Computed values

Compound & Space group & Theory & Distance to the next valence band [eV] \\
\hline
SeTe3W2 & P-6m2 & r2SCAN+rVV10 & 0.08 \\
Cl4H4LaN & I41/a & r2SCAN & 0.16 \\
F9SrTl3Zn2 & P-3m1 & r2SCAN & 0.25 \\
CsRb2Ca2F7 & I4/mmm & r2SCAN & 0.00 \\
BaGaLaS4 & P21/m & r2SCAN+rVV10 & 0.30 \\
KLiHfCl6 & P-31c & r2SCAN+rVV10 & 0.00 \\
AlCsO8W2 & P-3m1 & r2SCAN & 0.03 \\
BaAt2·2H2O & C2/c & r2SCAN & 0.24 \\
O11SrTa4 & P6322 & r2SCAN & 0.00 \\
C4H4CdN10 & Pbcn & r2SCAN+rVV10 & 0.00 \\
RbMg2Zn2P3 & R-3m & r2SCAN & 0.00 \\
Hg3Se2Br2 & C2/m & r2SCAN+rVV10 & 0.13 \\
Ba4KO12Sb3 & Im-3m & r2SCAN & 0.00 \\
Er2Rb3S6Tb & C2/m & r2SCAN+rVV10 & 0.00 \\
Ag3S4V & P-43m & r2SCAN+rVV10 & 0.00 \\
Cs3O8P2Pr & P-3m1 & r2SCAN & 0.00 \\